Calculated properties

| Crystal | Symmetry | Case | Theory | Remark | Result |
|---|---|---|---|---|---|
| MgBaGe | #129 | hole-type charge carriers | r²SCAN with spin–orbit coupling | The undoped crystal's own electrons and holes change the coefficient by 10 μV/K or more up to 10²⁰ per cm³ at 300 K, up to 10²⁰ at 600 K and up to 10²¹ at 900 K, and the second set's often at heavier doping and lower temperature too. Those values hang on the overlap, and on giving electrons and holes the same relaxation time. r2SCAN can close a real gap. HSE06 gives these bands no gap | absolute Seebeck coefficient S(T = 300 K) at doping level N = 1e+18 cm⁻³ 14 uV/K; absolute Seebeck coefficient S(T = 300 K) at doping level N = 1e+19 cm⁻³ 14 uV/K; absolute Seebeck coefficient S(T = 300 K) at doping level N = 1e+20 cm⁻³ 16 uV/K; absolute Seebeck coefficient S(T = 300 K) at doping level N = 1e+21 cm⁻³ 21 uV/K |
| Zn4P6S18 | #12 | hole-type charge carriers | HSE06 with spin–orbit coupling | - | absolute Seebeck coefficient S(T = 300 K) at doping level N = 1e+18 cm⁻³ 593 uV/K; absolute Seebeck coefficient S(T = 300 K) at doping level N = 1e+19 cm⁻³ 395 uV/K; absolute Seebeck coefficient S(T = 300 K) at doping level N = 1e+20 cm⁻³ 202 uV/K; absolute Seebeck coefficient S(T = 300 K) at doping level N = 1e+21 cm⁻³ 44 uV/K |
| MgAg6F8 | #148 | hole-type charge carriers | HSE06 with spin–orbit coupling | The holes are so heavy that they may hop rather than move in bands, which the calculation assumes | absolute Seebeck coefficient S(T = 300 K) at doping level N = 1e+18 cm⁻³ 846 uV/K; absolute Seebeck coefficient S(T = 300 K) at doping level N = 1e+19 cm⁻³ 648 uV/K; absolute Seebeck coefficient S(T = 300 K) at doping level N = 1e+20 cm⁻³ 450 uV/K; absolute Seebeck coefficient S(T = 300 K) at doping level N = 1e+21 cm⁻³ 250 uV/K |
| SrAsF7 | #2 | electron carriers | HSE06 with spin–orbit coupling | - | absolute Seebeck coefficient S(T = 300 K) at doping level N = 1e+18 cm⁻³ -482 uV/K; absolute Seebeck coefficient S(T = 300 K) at doping level N = 1e+19 cm⁻³ -287 uV/K; absolute Seebeck coefficient S(T = 300 K) at doping level N = 1e+20 cm⁻³ -116 uV/K; absolute Seebeck coefficient S(T = 300 K) at doping level N = 1e+21 cm⁻³ -30 uV/K |
| Au2SeS | #8 | hole-type charge carriers | r²SCAN with spin–orbit coupling | The undoped crystal's own electrons and holes change the coefficient by 10 μV/K or more up to 10¹⁸ per cm³ at 300 K, up to 10¹⁹ at 600 K and up to 10²⁰ at 900 K, and the second set's often at heavier doping and lower temperature too. Those values, of which some even have their sign reversed, hang on the gap, and on giving electrons and holes the same relaxation time. r2SCAN usually makes a gap too narrow. HSE06 gives these bands a gap of 0.55 eV | absolute Seebeck coefficient S(T = 300 K) at doping level N = 1e+18 cm⁻³ 409 uV/K; absolute Seebeck coefficient S(T = 300 K) at doping level N = 1e+19 cm⁻³ 346 uV/K; absolute Seebeck coefficient S(T = 300 K) at doping level N = 1e+20 cm⁻³ 163 uV/K; absolute Seebeck coefficient S(T = 300 K) at doping level N = 1e+21 cm⁻³ 44 uV/K |
| RhPdAgO4 | #74 | electron carriers | HSE06 with spin–orbit coupling | - | absolute Seebeck coefficient S(T = 300 K) at doping level N = 1e+18 cm⁻³ -468 uV/K; absolute Seebeck coefficient S(T = 300 K) at doping level N = 1e+19 cm⁻³ -279 uV/K; absolute Seebeck coefficient S(T = 300 K) at doping level N = 1e+20 cm⁻³ -154 uV/K; absolute Seebeck coefficient S(T = 300 K) at doping level N = 1e+21 cm⁻³ -75 uV/K |
| Ta2MgN4 | #63 | electron carriers | r²SCAN with spin–orbit coupling | The undoped crystal's own electrons and holes change the coefficient by 10 μV/K or more up to 10¹⁸ per cm³ at 900 K, and the second set's often at heavier doping and lower temperature too. Those values hang on the gap, and on giving electrons and holes the same relaxation time. r2SCAN usually makes a gap too narrow. HSE06 gives these bands a gap of 1.29 eV | absolute Seebeck coefficient S(T = 300 K) at doping level N = 1e+18 cm⁻³ -488 uV/K; absolute Seebeck coefficient S(T = 300 K) at doping level N = 1e+19 cm⁻³ -291 uV/K; absolute Seebeck coefficient S(T = 300 K) at doping level N = 1e+20 cm⁻³ -114 uV/K; absolute Seebeck coefficient S(T = 300 K) at doping level N = 1e+21 cm⁻³ -33 uV/K |
| Sn7Ti3O20 | #65 | hole-type charge carriers | HSE06 with spin–orbit coupling | - | absolute Seebeck coefficient S(T = 300 K) at doping level N = 1e+18 cm⁻³ 543 uV/K; absolute Seebeck coefficient S(T = 300 K) at doping level N = 1e+19 cm⁻³ 346 uV/K; absolute Seebeck coefficient S(T = 300 K) at doping level N = 1e+20 cm⁻³ 161 uV/K; absolute Seebeck coefficient S(T = 300 K) at doping level N = 1e+21 cm⁻³ 53 uV/K |
| BiGa2OF7 | Imm2 | holes | HSE06 with spin–orbit coupling | - | absolute Seebeck coefficient S(T = 300 K) at doping level N = 1e+18 cm⁻³ 734 uV/K; absolute Seebeck coefficient S(T = 300 K) at doping level N = 1e+19 cm⁻³ 536 uV/K; absolute Seebeck coefficient S(T = 300 K) at doping level N = 1e+20 cm⁻³ 337 uV/K; absolute Seebeck coefficient S(T = 300 K) at doping level N = 1e+21 cm⁻³ 143 uV/K |
| SnGe2Si | #122 | electron carriers | HSE06 with spin–orbit coupling | - | absolute Seebeck coefficient S(T = 300 K) at doping level N = 1e+18 cm⁻³ -487 uV/K; absolute Seebeck coefficient S(T = 300 K) at doping level N = 1e+19 cm⁻³ -293 uV/K; absolute Seebeck coefficient S(T = 300 K) at doping level N = 1e+20 cm⁻³ -124 uV/K; absolute Seebeck coefficient S(T = 300 K) at doping level N = 1e+21 cm⁻³ -42 uV/K |
| KSr4B3O9 | #40 | electron carriers | r²SCAN with spin–orbit coupling | - | absolute Seebeck coefficient S(T = 300 K) at doping level N = 1e+18 cm⁻³ -407 uV/K; absolute Seebeck coefficient S(T = 300 K) at doping level N = 1e+19 cm⁻³ -216 uV/K; absolute Seebeck coefficient S(T = 300 K) at doping level N = 1e+20 cm⁻³ -69 uV/K |
| CsCl-type GaRh | - | hole-type charge carriers | r²SCAN with spin–orbit coupling | The undoped crystal's own electrons and holes change the coefficient by 10 μV/K or more up to 10²¹ per cm³ at 300 K, up to 10²¹ at 600 K and up to 10²¹ at 900 K, and the second set's often at heavier doping and lower temperature too. Those values, of which some even have their sign reversed, hang on the overlap, and on giving electrons and holes the same relaxation time. HSE06 gives these bands no gap | absolute Seebeck coefficient S(T = 300 K) at doping level N = 1e+18 cm⁻³ -4 uV/K; absolute Seebeck coefficient S(T = 300 K) at doping level N = 1e+19 cm⁻³ -4 uV/K; absolute Seebeck coefficient S(T = 300 K) at doping level N = 1e+20 cm⁻³ -4 uV/K; absolute Seebeck coefficient S(T = 300 K) at doping level N = 1e+21 cm⁻³ -4 uV/K |
| cadmium(II) bromide (CdBr2) | #186 | hole-type charge carriers | HSE06 with spin–orbit coupling | - | absolute Seebeck coefficient S(T = 300 K) at doping level N = 1e+18 cm⁻³ 655 uV/K; absolute Seebeck coefficient S(T = 300 K) at doping level N = 1e+19 cm⁻³ 459 uV/K; absolute Seebeck coefficient S(T = 300 K) at doping level N = 1e+20 cm⁻³ 279 uV/K; absolute Seebeck coefficient S(T = 300 K) at doping level N = 1e+21 cm⁻³ 124 uV/K |
| cristobalite-like germanium(IV) selenide | #122 | hole-type charge carriers | r²SCAN with spin–orbit coupling | - | absolute Seebeck coefficient S(T = 300 K) at doping level N = 1e+18 cm⁻³ 455 uV/K; absolute Seebeck coefficient S(T = 300 K) at doping level N = 1e+19 cm⁻³ 267 uV/K; absolute Seebeck coefficient S(T = 300 K) at doping level N = 1e+20 cm⁻³ 142 uV/K; absolute Seebeck coefficient S(T = 300 K) at doping level N = 1e+21 cm⁻³ 103 uV/K |
| TaO2F | Imma | holes | r²SCAN with spin–orbit coupling | - | absolute Seebeck coefficient S(T = 300 K) at doping level N = 1e+18 cm⁻³ 700 uV/K; absolute Seebeck coefficient S(T = 300 K) at doping level N = 1e+19 cm⁻³ 501 uV/K; absolute Seebeck coefficient S(T = 300 K) at doping level N = 1e+20 cm⁻³ 303 uV/K; absolute Seebeck coefficient S(T = 300 K) at doping level N = 1e+21 cm⁻³ 113 uV/K |
| PbPdO2 | Imma | holes | r²SCAN with spin–orbit coupling | The undoped crystal's own electrons and holes change the coefficient by 10 μV/K or more up to 10¹⁹ per cm³ at 300 K, up to 10²⁰ at 600 K and up to 10²⁰ at 900 K, and the second set's often at heavier doping and lower temperature too. Those values hang on the overlap, and on giving electrons and holes the same relaxation time. r2SCAN can close a real gap. HSE06 gives these bands a gap of 0.94 eV | absolute Seebeck coefficient S(T = 300 K) at doping level N = 1e+18 cm⁻³ 39 uV/K; absolute Seebeck coefficient S(T = 300 K) at doping level N = 1e+19 cm⁻³ 77 uV/K; absolute Seebeck coefficient S(T = 300 K) at doping level N = 1e+20 cm⁻³ 61 uV/K |
| Ag2Li3Ge3 | #224 | electron carriers | HSE06 with spin–orbit coupling | - | absolute Seebeck coefficient S(T = 300 K) at doping level N = 1e+18 cm⁻³ -22 uV/K; absolute Seebeck coefficient S(T = 300 K) at doping level N = 1e+19 cm⁻³ -22 uV/K; absolute Seebeck coefficient S(T = 300 K) at doping level N = 1e+20 cm⁻³ -23 uV/K; absolute Seebeck coefficient S(T = 300 K) at doping level N = 1e+21 cm⁻³ -15 uV/K |
| AlZnBS4 | #82 | electron carriers | r²SCAN with spin–orbit coupling | - | absolute Seebeck coefficient S(T = 300 K) at doping level N = 1e+18 cm⁻³ -416 uV/K; absolute Seebeck coefficient S(T = 300 K) at doping level N = 1e+19 cm⁻³ -228 uV/K; absolute Seebeck coefficient S(T = 300 K) at doping level N = 1e+20 cm⁻³ -115 uV/K; absolute Seebeck coefficient S(T = 300 K) at doping level N = 1e+21 cm⁻³ -45 uV/K |
| Zn2CdTe3 | #9 | electron carriers | r²SCAN with spin–orbit coupling | - | absolute Seebeck coefficient S(T = 300 K) at doping level N = 1e+18 cm⁻³ -210 uV/K; absolute Seebeck coefficient S(T = 300 K) at doping level N = 1e+19 cm⁻³ -70 uV/K |
| NbTaCaO6 | #163 | electron carriers | r²SCAN with spin–orbit coupling | The electrons are so heavy that they may hop rather than move in bands, which the calculation assumes | absolute Seebeck coefficient S(T = 300 K) at doping level N = 1e+18 cm⁻³ -740 uV/K; absolute Seebeck coefficient S(T = 300 K) at doping level N = 1e+19 cm⁻³ -542 uV/K; absolute Seebeck coefficient S(T = 300 K) at doping level N = 1e+20 cm⁻³ -344 uV/K; absolute Seebeck coefficient S(T = 300 K) at doping level N = 1e+21 cm⁻³ -156 uV/K |
| LaSb3O9 | #63 | electron carriers | r²SCAN with spin–orbit coupling | - | absolute Seebeck coefficient S(T = 300 K) at doping level N = 1e+18 cm⁻³ -366 uV/K; absolute Seebeck coefficient S(T = 300 K) at doping level N = 1e+19 cm⁻³ -179 uV/K; absolute Seebeck coefficient S(T = 300 K) at doping level N = 1e+20 cm⁻³ -55 uV/K |
| dicalcium nitride hydride (Ca2NH) | #227 | hole-type charge carriers | r²SCAN with spin–orbit coupling | The holes are so heavy that they may hop rather than move in bands, which the calculation assumes | absolute Seebeck coefficient S(T = 300 K) at doping level N = 1e+18 cm⁻³ 765 uV/K; absolute Seebeck coefficient S(T = 300 K) at doping level N = 1e+19 cm⁻³ 567 uV/K; absolute Seebeck coefficient S(T = 300 K) at doping level N = 1e+20 cm⁻³ 369 uV/K; absolute Seebeck coefficient S(T = 300 K) at doping level N = 1e+21 cm⁻³ 174 uV/K |
| Al2MgSiN4 | #121 | hole-type charge carriers | r²SCAN with spin–orbit coupling | - | absolute Seebeck coefficient S(T = 300 K) at doping level N = 1e+18 cm⁻³ 768 uV/K; absolute Seebeck coefficient S(T = 300 K) at doping level N = 1e+19 cm⁻³ 570 uV/K; absolute Seebeck coefficient S(T = 300 K) at doping level N = 1e+20 cm⁻³ 373 uV/K; absolute Seebeck coefficient S(T = 300 K) at doping level N = 1e+21 cm⁻³ 182 uV/K |
| half-Heusler SnCoTa | - | electron carriers | HSE06 with spin–orbit coupling | - | absolute Seebeck coefficient S(T = 300 K) at doping level N = 1e+18 cm⁻³ -565 uV/K; absolute Seebeck coefficient S(T = 300 K) at doping level N = 1e+19 cm⁻³ -368 uV/K; absolute Seebeck coefficient S(T = 300 K) at doping level N = 1e+20 cm⁻³ -182 uV/K; absolute Seebeck coefficient S(T = 300 K) at doping level N = 1e+21 cm⁻³ -57 uV/K |